DFT results

Crystal	Space group	Case	Method	Result
NaSr3RhO6	R-3c	-	r²SCAN	Rh–O nearest-neighbor distance 1.98 Å; Na–O nearest-neighbor distance 2.36 Å; Sr–O nearest-neighbor distance 2.54 Å
Ba3SnTeS4	Cmcm, orthorhombic	F substituting for Te, in the growth that favours it most	r2SCAN+rVV10 with HSE06 band edges	E_form at the VBM (q = +1) 0.17 eV; E_form at the VBM (q = -1) 2.98 eV